Calculated properties

Au3Sn4As (Cmmm) by DFT (r2SCAN) => bulk modulus 76 GPa